Calculated properties

HSE06 run on SrTiF6 in R-3m finished: volume of the conventional unit cell (hexagonal axes) = 317.1 Å³, number of atoms in the cell = 24